Crystal; Space group; System; Theory; Remark; Cleavage energy [meV/Å^2]; Average surface stress (f_xx + f_yy)/2 (positive in tension) [N/m]
triclinic copper platinum fluoride CuPt2F12 (001); P-1; F-terminated, with F, F and Pt beneath; r²SCAN+rVV10; The work function lies outside the usual range, so it may be wrong; 21.4; 0.0